{"compound": "tetragonal BeMgTe2", "space_group": "I-42d", "method": "r2SCAN", "volume of the conventional unit cell [Å³]": 444.2, "number of formula units Z": 4}
{"compound": "tetragonal IrRu8", "space_group": "I4/mmm", "method": "r2SCAN", "conventional cell volume (Z = 2) [Å³]": 256.3, "volume per atom [Å³]": 14.24}
{"compound": "rhombohedral LaNaTe2", "space_group": "R-3m", "method": "PET-OMat-S+D3(BJ) (machine-learned potential)", "unit-cell volume (hexagonal axes, 12 atoms) [Å³]": 396.0}
{"compound": "tetragonal AuLa2O4", "space_group": "I4/mmm", "method": "PBEsol", "volume of the conventional unit cell (14 atoms) [Å³]": 210.3}
{"compound": "orthorhombic HgTi2N", "space_group": "Cmcm", "method": "r2SCAN", "unit cell volume [Å³]": 225.4, "number of atoms in the cell": 16}
{"compound": "rhombohedral Mg7Ba2", "space_group": "R-3m", "method": "r2SCAN", "volume of the conventional unit cell (hexagonal axes) [Å³]": 1672, "number of formula units Z": 6}
{"compound": "Ag3CrSe4", "space_group": "P-43m", "method": "r2SCAN+rVV10", "unit cell volume [Å³]": 230.4, "number of formula units Z": 1}
{"compound": "monoclinic BiMgS2I", "space_group": "C2/m", "method": "r2SCAN", "cell volume (Z = 4) [Å³]": 522.3, "volume per atom [Å³]": 26.11}
{"compound": "rhombohedral Al2Sc2Y3N7", "space_group": "R3m", "method": "PBE", "cell volume V (hexagonal axes) [Å³]": 504.6, "number of formula units Z": 3}
{"compound": "tetragonal ZnSn3O4", "space_group": "I4mm", "method": "PBE+D3(BJ)", "unit cell volume [Å³]": 272.8, "number of atoms in the cell": 16}
{"compound": "orthorhombic Fe7C3", "space_group": "Pnma", "method": "optB88-vdW", "volume of the conventional unit cell (Z = 4) [Å³]": 362.0}
{"compound": "trigonal WTaSi2C4", "space_group": "P3m1", "method": "PBEsol", "unit cell volume [Å³]": 93.97, "number of atoms in the cell": 8, "volume per atom [Å³]": 11.75}
{"compound": "Sr5AgO6", "space_group": "C2/m", "method": "r2SCAN", "volume of the conventional unit cell [Å³]": 396.2, "number of atoms in the cell": 24}
{"compound": "monoclinic Sn2Hg2S3Te", "space_group": "Cm", "method": "OFR2", "unit cell volume [Å³]": 399.8, "number of formula units Z": 2}
{"compound": "hexagonal diamond Si", "space_group": "P63/mmc", "method": "GFN1-xTB (tight binding)", "volume of the conventional unit cell (4 atoms) [Å³]": 88.11, "volume per atom [Å³]": 22.03}
{"compound": "tetragonal ZnLi2F4", "space_group": "I4/mmm", "method": "PET-MAD-S 1.6 (machine-learned potential)", "volume of the conventional unit cell (Z = 2) [Å³]": 164.7}